Simulation summary

HSE06 run on Ga4CdZnO8 in C2/m, #12 finished: average distance between Ga and its 4 nearest neighbours = 1.940 angstrom